Calculated properties

Q: What does DFT (r2SCAN) give for TiNbGe2As2 (space group P4mm) (remark: metallic, and in good metals electrons carry most of the heat)?
A: The ratio of bulk to shear moduli (K/G) is 1.57, the longitudinal wave speed c_L is 5.90 km/s, the shear wave velocity is 3.47 km/s, the mean sound velocity v_m is 3.84 km/s, the Debye temperature T_D is 447 K and the lower limit of lattice thermal conductivity is 1.1 W m-1 K-1.

Task: estimate the DFT (r2SCAN) result for the (10-10) surface plane of Al3RuLa2 (space group P63/mmc).
Answer: E_vac − E_F 2.68 eV

Task: estimate the DFT (r2SCAN) result for the (113) surface plane of orthorhombic Cr2B.
Answer: surface energy γ 3.31 J m⁻²

Task: estimate the DFT (r2SCAN) result for Ag2PtY3 (space group P-3m1).
Answer: absorptive part of the interband relative permittivity at 3 eV 4.7 and absorptive part of the interband relative permittivity at 5 eV 7.9

Task: estimate the DFT (PBEsol) result for SnCd2STeSe (space group Cmcm).
Answer: electronic DOS in a window of about ±0.4 eV centered on the Fermi energy 0.222 states/eV per atom

Q: What does DFT (r2SCAN) give for ScPd6Cu (space group P4/mmm)?
A: The bare intraband plasma frequency ħω_p is 4.57 eV, the minimum unscreened plasma energy over polarizations is 4.26 eV, the lowest plasmon frequency is 8.71 eV, the opaque-surface solar absorptance α_sol is 37 %, the daylight transmittance of a 10 nm film is 18 % and the width of the photon-energy range with hyperbolic dispersion is 0.00 eV.

Q: What does hybrid DFT (HSE06) give for MnGd3I3 (space group P21/m)?
A: The calculated E_gap is 0.00 eV.

Task: estimate the r2SCAN+U result for PuFeRa2O6 (space group Fm-3m).
Answer: mean atomic volume 15.0 Å^3/atom

Q: What does DFT (r2SCAN) give for the (114) surface of GeSi3C4 (space group P-4m2)?
A: The valence band maximum below the vacuum level is 5.51 eV.

Q: What does HSE03 give for InZn3LaEu (space group P3m1)?
A: The lowest Γ-point phonon frequency excluding acoustic modes (imaginary reported as negative) is 57.66 cm^-1.

Q: What does HSE06 with spin–orbit coupling give for mobile holes (h⁺) in hexagonal La2O3 (space group P-3m1)?
A: The Seebeck coefficient S at T = 300 K and doping concentration 1e+18 cm⁻³ is 769 uV/K, the Seebeck coefficient S at T = 300 K and doping concentration 1e+19 cm⁻³ is 571 uV/K, the Seebeck coefficient S at T = 300 K and doping concentration 1e+20 cm⁻³ is 373 uV/K and the Seebeck coefficient S at T = 300 K and doping concentration 1e+21 cm⁻³ is 180 uV/K.

Task: estimate the r2SCAN+U shifted to the HSE06 gap result for SnNiNa2F8 (space group Cmmm).
Answer: RI at 589 nm (along a) 1.44, b-axis refractive index at 589 nm 1.41 and index of refraction for c-polarized light (589 nm) 1.45

Task: estimate the r2SCAN+U result for MoCeO4 (space group C2/c).
Answer: G 70 GPa and tensile modulus 184 GPa

Task: estimate the r2SCAN+U+rVV10 result for CrRbCs2Cl6 (space group Fm-3m).
Answer: average partial charge on cesium by Bader partitioning 0.89 e, average partial charge on rubidium by Bader partitioning 0.85 e, average partial charge on chromium by Bader partitioning 1.68 e and average partial charge on chlorine by Bader partitioning -0.72 e

Task: estimate the DFT (PBEsol) result for W2S3 (space group P21/m) ((001) biaxial strain, ε = -0.5%).
Answer: calculated E_gap 0.00 eV

Task: estimate the r2SCAN+rVV10 result for amorphous (Hf0.66Si0.34)O2 (remark: a learned potential made the glass).
Answer: ρ 6.83 g cm⁻³

Q: What does DFT (r2SCAN) give for Al7Ni2Ca3 (space group R-3m)?
A: The reflectivity (450 nm) is 53 %, the reflectivity (550 nm) is 51 %, the reflectivity (633 nm) is 51 % and the reflectivity (650 nm) is 51 %.

Task: estimate the DFT (PBEsol) result for Sn5S2SeTe2 (space group R-3m) (at 6 GPa).
Answer: mean atomic volume 24.6 Å^3/atom

Q: What does DFT (r2SCAN) give for InScF6 (space group R-3)?
A: The electron effective mass m* is 0.72 mₑ.

Q: What does r2SCAN with spin–orbit coupling give for electron carriers in Ta3LiO8 (space group P21/c)?
A: The Seebeck coefficient S at T = 300 K and doping concentration 1e+18 cm⁻³ is -669 uV/K, the Seebeck coefficient S at T = 300 K and doping concentration 1e+19 cm⁻³ is -471 uV/K, the Seebeck coefficient S at T = 300 K and doping concentration 1e+20 cm⁻³ is -276 uV/K and the Seebeck coefficient S at T = 300 K and doping concentration 1e+21 cm⁻³ is -103 uV/K.

Task: estimate the r2SCAN+rVV10 with HSE06 band edges result for Zn vacancy in AgZnInTe3 (space group Cm) (in the growth that favours it most) (remark: further charges may be stable).
Answer: defect formation energy of the -1 charge state for E_F at the valence band edge 1.05 eV and defect formation energy of the -2 charge state for E_F at the valence band edge 1.36 eV

Task: estimate the DFT (r2SCAN) result for Mg2SiO4 (space group Fd-3m).
Answer: band center of the strongest IR absorption 410 cm^-1, intensity of the strongest infrared line 2382 km/mol, infrared intensity sum 4799 km/mol and maximum polar LO phonon wavenumber 976 cm^-1

Q: What does SevenNet-0+D3(BJ) (machine-learned potential) give for Zn2PN3 (space group Cmc21) ((010) biaxial strain, ε = +2%)?
A: The mean atomic volume is 10.8 Å^3/atom.

Task: estimate the DFT (r2SCAN) result for CaPd3Rh4O12 (space group Im-3).
Answer: absorptive part of the interband relative permittivity at 0.5 eV 26, absorptive part of the interband relative permittivity at 0.75 eV 10, absorptive part of the interband relative permittivity at 1 eV 4.5, absorptive part of the interband relative permittivity at 1.25 eV 2.9, absorptive part of the interband relative permittivity at 1.5 eV 4.4 and absorptive part of the interband relative permittivity at 2 eV 7.6